DFT results

Ba5Bi3O11 (Amm2) by HSE06 -> size of the largest magnetic moment inside any oxygen atomic sphere 0.20 μB